First-principles data

Sn3Ge (#115)
functional: r2SCAN+rVV10
magnetic moment per formula unit: 0.00 μB